We ran r²SCAN on Al3 Nb1 Ti3 [P6_3/m, hexagonal] and found that its imaginary part of the interband dielectric function at 3 eV is 18 and its imaginary part of the interband dielectric function at 5 eV is 6.6.
We ran r2SCAN+rVV10 on As2 Ba2 Si1 [P2_1/c, monoclinic] and found that its stiffness matrix element C46 is -5.0 GPa.
We ran HSE on the KGdW (11-2) surface [C2/c, monoclinic] (outermost layer 2 O, subsurface O, from the bulk band edges) and found that its surface electron affinity χ is 3.60 eV.
We ran r²SCAN on Au2 S4 Sr1 [I4_1/a, tetragonal] (calculated at 300 K) and found that its heat-carrier mean free path (median) is 120 nm, its median velocity of the phonons responsible for heat conduction is 2.0 km s⁻¹ and its median relaxation time τ of the heat carriers is 53 ps.
We ran GW (G0W0 from HSE06) on ordered Si0.5Ge0.5 [Pnnm, orthorhombic] and found that its calculated VBM–CBM gap is 1.03 eV. In experiments on Si0.5Ge0.5 (alloy, amorphous), the optical gap is 1.43 eV (film, hydrogenated a-Si,Ge:H, about 50 at.% Ge, magnetron sputtered, Tauc plot).
When As1 Co3 O8 [C2/m, monoclinic] is calculated with r2SCAN+U, the stiffness matrix element C46 is 24.2 GPa.
We ran r²SCAN on Au4 Ba1 Ca4 [P4_2/n, tetragonal] and found that its Ba 5d PDOS at EF (states/eV/Ba atom) is 1.22, its Ca 3d PDOS at EF (states/eV/Ca atom) is 0.51 and its Au 5d PDOS at EF (states/eV/Au atom) is 0.040.
When Cs1 Mo2 O8 Sm1 [P-3m1, trigonal] is calculated with r²SCAN, the E_form is -2.60 eV atom⁻¹.
When Au1 La6 Si2 [Immm, orthorhombic] is calculated with r²SCAN, the volumetric mass density is 6.64 g/cm^3.
When V6FeRu5 [Immm] is calculated with r²SCAN, the occupation n_3d per V atom is 3.8, the vanadium 3d band centre (filled states only, Fermi level at zero) is -2.60 eV, the occupation n_3d per Fe atom is 6.7, the iron 3d band centre (filled states only, Fermi level at zero) is -2.97 eV, the occupation n_4d per Ru atom is 7.3 and the ruthenium 4d band centre (filled states only, Fermi level at zero) is -3.55 eV.
We ran r2SCAN with HSE06 band edges on a V_Ba center in Ba1 N2 O2 Si2 [Pbcn, orthorhombic] (remark: further charges may be stable) and found that its ZPL (e⁻ capture at q = -1) is 3.48 eV, its Franck–Condon shift for electron capture at charge -1 is 1.02 eV, its mean energy of the phonons coupled to electron capture by a center of charge -1 is 85 meV, its lower-bound estimate of the Huang–Rhys parameter S for electron trapping in charge state -1 is 12.0, its classical energy barrier to non-radiative electron capture by the defect in charge state -1 is 1.49 eV and its emission maximum assuming radiative electron capture by a center of charge -1 is 2.46 eV.
When an a-SiO2/mostly crystalline HfO2 interface with a 75/25 Al/Ho mixed-oxide layer is calculated with r²SCAN (remark: a learned potential made the glass), the Vth change is 0.084 V, the increase in stack thickness is 2.097 Å and the per-cation energy referenced to the corresponding crystalline oxide is 0.302 eV.